DFT results

rhombohedral CdZnIn₄O₈ (space group R3m) was studied in optPBE-vdW, where its volume of the conventional unit cell (hexagonal axes, 42 atoms) equals 584.2 Å³.
orthorhombic Fe₂HfSi₂ (space group Pbcm) was studied in PBEsol, where its volume of the conventional unit cell (Z = 4) equals 254.1 Å³.
orthorhombic Be₂Mg₂STe₃ (space group Pmm2) was studied in PBEsol, where its unit-cell volume equals 198.1 Å³ and its number of atoms in the cell equals 8.
orthorhombic HfGeO₄ (space group Cmmm) was studied in PBE, where its volume of the unit cell equals 136.4 Å³ and its number of atoms in the cell equals 12.
Within r2SCAN, cubic BaPdIn (space group P2₁3) is found to have a unit cell volume (Z = 4) of 377.4 Å³ and a volume per atom of 31.45 Å³.
Ir3NiSi2 (space group P-4m2) was studied in LDA, where its unit cell volume (Z = 1) equals 82.78 Å³.
Within BEEF-vdW, monoclinic NbF₅ (space group C2/m) is found to have a conventional cell volume of 761.3 Å³ and a number of atoms in the cell of 48.
Within HSE06, monoclinic LiLa₂NbO₆ (space group P2₁/c) is found to have a unit cell volume of 257.8 Å³ and a number of atoms in the cell of 20.
Within r²SCAN+D4, monoclinic ZrTaTe₆ (space group Pm) is found to have a unit cell volume of 228.6 Å³ and a number of atoms in the cell of 8.
tetragonal Zr₂PdCu (space group P4/mmm) was studied in PBEsol, where its cell volume (4 atoms) equals 69.64 Å³.
rock-salt AgBr was studied in AM05, where its volume of the unit cell equals 186.2 Å³ and its number of atoms in the cell equals 8.
hcp La was studied in CHGNet 0.3.0 (machine-learned potential), where its unit-cell volume (2 atoms) equals 75.45 Å³ and its volume per atom equals 37.73 Å³.
Within r²SCAN+rVV10, rhombohedral perovskite CsGeCl₃ is found to have a unit cell volume (hexagonal axes) of 461.6 Å³ and a number of formula units Z of 3.
Within r2SCAN, cubic LiLaNiSn (space group F-43m) is found to have a volume of the unit cell (16 atoms) of 311.5 Å³.
Within vdW-DF2, orthorhombic VSi₂ (space group Fddd) is found to have a conventional cell volume (Z = 8) of 325.5 Å³.
CsCl-type IrAl was studied in B3LYP, where its unit cell volume equals 27.46 Å³, its number of formula units Z equals 1 and its volume per atom equals 13.73 Å³.